We ran r2SCAN on Pt4CoFe11 [P-4m2, tetragonal] and found that its unit-cell volume (Z = 1) is 207.7 Å³ and its volume per atom is 12.98 Å³.

We ran r2SCAN on ordered Hf0.5Ti0.5C [P4/nmm, tetragonal] and found that its unit cell volume is 91.23 Å³ and its number of atoms in the cell is 8.